Simulation summary

Formula, Space group, Case, Functional, Remark, Result
langasite-type BTGS, -, at a temperature of 600 K, r²SCAN, -, lattice thermal conductivity 1.7 W m⁻¹ K⁻¹; lattice thermal conductivity without isotope scattering 1.7 W m⁻¹ K⁻¹; lattice thermal conductivity κ_L for 100 nm grains 1.4 W m⁻¹ K⁻¹; lattice contribution to the thermal diffusivity 0.64 mm²/s; isochoric heat capacity Cv 2.64 MJ/(m³ K); anharmonic phonon linewidth as a percentage of phonon frequency (weighted by heat capacity) 5.3
α-titanium silicon carbide, -, at a temperature of 600 K, r²SCAN, "metallic, and in good metals electrons carry most of the heat; by r2SCAN, their part is 39 W/(m K) at 300 K; the lattice part leaves out scattering by electrons, so may be too high", lattice thermal conductivity 8.9 W m⁻¹ K⁻¹; lattice thermal conductivity without isotope scattering 9.1 W m⁻¹ K⁻¹; lattice thermal conductivity κ_L for 100 nm grains 6.2 W m⁻¹ K⁻¹; lattice contribution to the thermal diffusivity 2.8 mm²/s; isochoric heat capacity Cv 3.17 MJ/(m³ K); anharmonic phonon linewidth as a percentage of phonon frequency (weighted by heat capacity) 2.5
Ag5MgSbO6, P-31c, at a temperature of 300 K, r²SCAN, -, lattice thermal conductivity 2.3 W m⁻¹ K⁻¹; lattice thermal conductivity without isotope scattering 2.3 W m⁻¹ K⁻¹; lattice thermal conductivity κ_L for 100 nm grains 2.0 W m⁻¹ K⁻¹; lattice contribution to the thermal diffusivity 0.89 mm²/s; isochoric heat capacity Cv 2.58 MJ/(m³ K); anharmonic phonon linewidth as a percentage of phonon frequency (weighted by heat capacity) 3.1
vaterite-type erbium orthoborate, C2/c, at a temperature of 300 K, r²SCAN, -, lattice thermal conductivity 5.7 W m⁻¹ K⁻¹; lattice thermal conductivity without isotope scattering 5.8 W m⁻¹ K⁻¹; lattice thermal conductivity κ_L for 100 nm grains 3.1 W m⁻¹ K⁻¹; lattice contribution to the thermal diffusivity 2.3 mm²/s; isochoric heat capacity Cv 2.46 MJ/(m³ K); anharmonic phonon linewidth as a percentage of phonon frequency (weighted by heat capacity) 2.2
BiAlRuO6, P42nm, at a temperature of 300 K, r²SCAN, -, a-axis lattice thermal conductivity 11 W m⁻¹ K⁻¹; phonon thermal conductivity along b 11 W m⁻¹ K⁻¹; κ_lat (c axis) 14 W m⁻¹ K⁻¹
Ruddlesden–Popper potassium tetrafluoronickelate(II), -, at a temperature of 300 K, r2SCAN+U, -, lattice thermal conductivity 2.8 W m⁻¹ K⁻¹; lattice thermal conductivity without isotope scattering 2.8 W m⁻¹ K⁻¹; lattice thermal conductivity κ_L for 100 nm grains 2.2 W m⁻¹ K⁻¹; lattice contribution to the thermal diffusivity 1.1 mm²/s; isochoric heat capacity Cv 2.48 MJ/(m³ K); anharmonic phonon linewidth as a percentage of phonon frequency (weighted by heat capacity) 4.8
Dy3NiGaS7, P63, at a temperature of 600 K, r²SCAN, -, a-axis lattice thermal conductivity 0.79 W m⁻¹ K⁻¹; phonon thermal conductivity along b 0.79 W m⁻¹ K⁻¹; κ_lat (c axis) 1.3 W m⁻¹ K⁻¹
InAl4S7, Pmn21, at a temperature of 300 K, r²SCAN, -, a-axis lattice thermal conductivity 2.3 W m⁻¹ K⁻¹; phonon thermal conductivity along b 3.2 W m⁻¹ K⁻¹; κ_lat (c axis) 4.1 W m⁻¹ K⁻¹
LaMgCuP2, P3m1, at 300 K, r²SCAN, -, a-axis lattice thermal conductivity 2.5 W m⁻¹ K⁻¹; phonon thermal conductivity along b 2.5 W m⁻¹ K⁻¹; κ_lat (c axis) 1.2 W m⁻¹ K⁻¹
Ba2CoF6, P-1, at 300 K, r2SCAN+U, -, lattice thermal conductivity 1.4 W m⁻¹ K⁻¹; lattice thermal conductivity without isotope scattering 1.4 W m⁻¹ K⁻¹; lattice thermal conductivity κ_L for 100 nm grains 1.3 W m⁻¹ K⁻¹; lattice contribution to the thermal diffusivity 0.57 mm²/s; isochoric heat capacity Cv 2.48 MJ/(m³ K); anharmonic phonon linewidth as a percentage of phonon frequency (weighted by heat capacity) 7.5
Sr3Pt2O6, C2/c, at a temperature of 300 K, r²SCAN, -, a-axis lattice thermal conductivity 5.5 W m⁻¹ K⁻¹; phonon thermal conductivity along b 3.3 W m⁻¹ K⁻¹; κ_lat (c axis) 5.4 W m⁻¹ K⁻¹
BaDy2S4, Pnma, at 600 K, r2SCAN+rVV10, -, a-axis lattice thermal conductivity 1.4 W m⁻¹ K⁻¹; phonon thermal conductivity along b 2.7 W m⁻¹ K⁻¹; κ_lat (c axis) 1.5 W m⁻¹ K⁻¹